Calculated properties

La<sub>3</sub>PdAg<sub>3</sub> in Imm2, No. 44 by r2SCAN => states at the Fermi level 0.85 per eV per atom
MnRhCu<sub>2</sub> in P4/mmm, No. 123 by r2SCAN => states at the Fermi level 0.40 per eV per atom
Sr<sub>2</sub>Ir<sub>2</sub>O<sub>7</sub> in Imma, No. 74 by r2SCAN => states at the Fermi level 0.40 per eV per atom
SrCaPd<sub>2</sub>P<sub>2</sub> in P-3m1, No. 164 by r2SCAN => states at the Fermi level 0.52 per eV per atom
Ba<sub>4</sub>Sr<sub>2</sub>Ca<sub>5</sub> in Pbam, No. 55 by r2SCAN => states at the Fermi level 0.84 per eV per atom
TiPdCuSn in F-43m, No. 216 by r2SCAN => states at the Fermi level 0.48 per eV per atom
V<sub>2</sub>MoAl in P4/mmm, No. 123 by r2SCAN => states at the Fermi level 0.70 per eV per atom
LaZnSi in I-4m2, No. 119 by r2SCAN => states at the Fermi level 0.45 per eV per atom
Ce<sub>2</sub>BeSiC in P2<sub>1</sub>/m, No. 11 by r2SCAN => states at the Fermi level 1.08 per eV per atom
Ca<sub>4</sub>Pt<sub>4</sub>Si<sub>3</sub> in C2/c, No. 15 by r2SCAN => states at the Fermi level 0.25 per eV per atom
TiZnSn in Cmmm, No. 65 by r2SCAN => states at the Fermi level 0.51 per eV per atom
HfVCAs in P-3m1, No. 164 by r2SCAN => states at the Fermi level 0.25 per eV per atom
Sr<sub>6</sub>Ge<sub>2</sub>ON in P2<sub>1</sub>/c, No. 14 by r2SCAN+rVV10 => states at the Fermi level 0.59 per eV per atom
Sc<sub>2</sub>CuAu in Fm-3m, No. 225 by r2SCAN => states at the Fermi level 0.58 per eV per atom
Ca<sub>2</sub>PdGa<sub>3</sub> in Fmmm, No. 69 by r2SCAN => states at the Fermi level 0.45 per eV per atom
TiNb4Ir5 in P4/mmm by r2SCAN => states at the Fermi level 0.70 per eV per atom